DFT results

At the MACE-MPA-0 (machine-learned potential) level, InGa5B2N8 (space group R3m) shows a volume of 10.6 Å³/atom.
At the r²SCAN+U level, Ca2MnNbO6 (space group P21/c) shows a volume of 11.7 Å³/atom.